Computed values

Sc16AlGe15O56 (#166) | DFT (r2SCAN) | unit cell volume (hexagonal axes): 2658 Å³ | number of formula units Z: 3 | volume per atom: 10.07 Å³
FeCo4Ge (#67) | DFT (r2SCAN) | cell volume V: 275.3 Å³ | number of atoms in the cell: 24
GeSi2Se6 (#118) | r2SCAN+rVV10 | cell volume V (Z = 2): 467.5 Å³
RaBa23Bi15O60(NO4) (#160) | DFT (r2SCAN) | volume of the conventional unit cell (hexagonal axes, 312 atoms): 5697 Å³
MnCd (#221) | DFT (r2SCAN) (remark: not the ground state) | volume of the conventional unit cell: 36.49 Å³ | number of formula units Z: 1
NaRhSe2 (#166) | DFT (r2SCAN) | unit cell volume (hexagonal axes): 243.8 Å³ | number of atoms in the cell: 12
Cs2Rb2OI2 (#139) | DFT (PBEsol) | volume of the conventional unit cell: 584.4 Å³ | number of atoms in the cell: 14
AuCu3Sn4 (P-3m1) | DFT (PBEsol) | unit cell volume (Z = 1): 154.5 Å³ | volume per atom: 19.31 Å³
Tl3SbS3 (#160) | DFT (PBE) | cell volume V (hexagonal axes, 21 atoms): 636.0 Å³
Ni2SiAs (Pmn21) | DFT (r2SCAN) | conventional cell volume: 105.0 Å³ | number of atoms in the cell: 8
MgPd2Cd (#123) | DFT (r2SCAN) | volume of the conventional unit cell: 65.08 Å³ | number of atoms in the cell: 4
YTaSi (#129) | DFT (r2SCAN) | volume of the unit cell (Z = 2): 124.4 Å³
KLu2F7 (#127) | r2SCAN+rVV10 | volume of the conventional unit cell: 301.2 Å³ | number of atoms in the cell: 20
VW2Ir9 (P4/mmm) | DFT (r2SCAN) | unit cell volume: 171.7 Å³ | number of atoms in the cell: 12
KLi(N3)2 (#12) | DFT (r2SCAN) | cell volume V: 235.2 Å³ | number of atoms in the cell: 16
ScGa5N6 (#8) | PET-OMAD-S (machine-learned potential) | unit cell volume: 284.0 Å³ | number of atoms in the cell: 24 | volume per atom: 11.83 Å³
Li2Pd2Be7B (R3m) | DFT (r2SCAN) | unit cell volume (hexagonal axes, Z = 3): 329.0 Å³ | volume per atom: 9.140 Å³
KAgGa2S4 (#121) | SevenNet-0 (machine-learned potential) | volume of the conventional unit cell (Z = 2): 397.4 Å³
Li4Ti5O12 (#15) | hybrid DFT (HSE06) | volume of the conventional unit cell: 866.9 Å³ | number of atoms in the cell: 84 | volume per atom: 10.32 Å³
Pt2Ni4AlGe5 (I4/mmm) | hybrid DFT (HSE06) | unit cell volume (24 atoms): 320.9 Å³
PtSi (#198) | DFT (r2SCAN) | cell volume V (Z = 4): 120.1 Å³
Th3P4-type Nd3S4 | DFT (r2SCAN) | volume of the unit cell (Z = 4): 634.2 Å³
Ti5Si3 (I4/mcm) | DFT (r2SCAN) | unit cell volume (32 atoms): 484.8 Å³
PtCoCu2Al6 (#156) | DFT (r2SCAN) | volume of the unit cell (Z = 1): 146.3 Å³